tetragonal Mg$_{2}$ZrSc$_{5}$Ru$_{4}$ (No. 139) was studied in PET-MAD-S 1.6 (machine-learned potential), where its unit cell volume equals 458.8 Å³ and its number of atoms in the cell equals 24. monoclinic Cu$_{4}$Ti$_{3}$S$_{6}$ (No. 11) was studied in DFT-r2SCAN, where its unit cell volume equals 419.6 Å³ and its number of formula units Z equals 2. tetragonal LaMnGe (No. 129) was studied in DFT-r2SCAN, where its unit cell volume equals 137.3 Å³ and its number of atoms in the cell equals 6. tetragonal RuCoCuAl (No. 99) was studied in PET-OMat-S (machine-learned potential), where its unit cell volume (Z = 1) equals 49.68 Å³ and its volume per atom equals 12.42 Å³. Within DFT-r2SCAN, Ca3Ag4In (P4/mmm) is found to have a unit cell volume (Z = 1) of 187.0 Å³ and a volume per atom of 23.37 Å³. Within DFT (LDA), half-Heusler titanium cobalt antimonide is found to have a unit cell volume (12 atoms) of 191.6 Å³ and a volume per atom of 15.97 Å³. V17MnGa2Ge4 (Pmm2) was studied in DFT-PBE, where its unit cell volume (24 atoms) equals 322.6 Å³. rhombohedral Cd$_{2}$In$_{2}$O$_{5}$ (No. 160) was studied in DFT-r2SCAN, where its unit cell volume (hexagonal axes) equals 396.3 Å³ and its number of formula units Z equals 3. Within DFT-PBEsol, cubic In$_{4}$Co$_{4}$BiSb$_{3}$ (No. 215) is found to have a unit cell volume (12 atoms) of 233.5 Å³. Cd2Zn3S3Te2 (Cm) was studied in DFT-r2SCAN, where its unit cell volume (20 atoms) equals 500.9 Å³. Within DFT-HSE06, triclinic Cs$_{2}$Li$_{2}$TiO$_{4}$ (No. 2) is found to have a unit cell volume (Z = 2) of 311.0 Å³. Within r2SCAN+U, tetragonal Na$_{2}$CaCoO$_{4}$ (No. 82) is found to have a unit cell volume of 203.0 Å³ and a number of atoms in the cell of 16. TaNb2Sb3 (Imm2) was studied in optB88-vdW, where its unit cell volume equals 529.1 Å³ and its number of formula units Z equals 4. orthorhombic NdErNi (No. 63) was studied in DFT-r2SCAN, where its unit cell volume equals 294.7 Å³ and its number of formula units Z equals 4. HgZnTe2 (P-4m2) was studied in PET-OMat-S+D3(BJ) (machine-learned potential), where its unit cell volume equals 126.0 Å³ and its number of formula units Z equals 1. Within DFT-PBEsol, hexagonal Ba$_{4}$Cu$_{3}$Au (No. 187) is found to have a unit cell volume of 279.2 Å³ and a number of atoms in the cell of 8. orthorhombic PbMnTaO$_{5}$ (No. 55) was studied in DFT-r2SCAN, where its unit cell volume equals 426.2 Å³, its number of formula units Z equals 4 and its volume per atom equals 13.32 Å³. W2RhCu (I4/mmm) was studied in DFT-HSE06, where its unit cell volume equals 113.5 Å³, its number of atoms in the cell equals 8 and its volume per atom equals 14.18 Å³. Within DFT-r2SCAN, ZnPdO2 (P42/mmc) is found to have a unit cell volume (Z = 2) of 97.84 Å³ and a volume per atom of 12.23 Å³. tetragonal SnHgCu2Te4 (I-42m, #121) was studied in r2SCAN0, where its unit cell volume equals 478.6 Å³, its number of atoms in the cell equals 16 and its volume per atom equals 29.91 Å³. Within DFT-PBEsol, rhombohedral Cs$_{2}$ZnS$_{2}$O$_{6}$ (No. 166) is found to have a unit cell volume (hexagonal axes, Z = 3) of 544.1 Å³. rhombohedral CdZnSnGeO$_{6}$ (No. 146) was studied in SevenNet-l3i5 (machine-learned potential), where its unit cell volume (hexagonal axes) equals 357.6 Å³ and its number of formula units Z equals 3. Cu6CdO8 (Fm-3m) was studied in DFT-r2SCAN, where its unit cell volume equals 765.6 Å³, its number of formula units Z equals 4 and its volume per atom equals 12.76 Å³. Within DFT-r2SCAN, VNi2 (Fd-3m) is found to have a unit cell volume (Z = 8) of 278.9 Å³.